Calculated properties

When C12H10Cl2N2Zn (P-1, #2) is calculated with r²SCAN+rVV10, the bulk modulus is 14 GPa.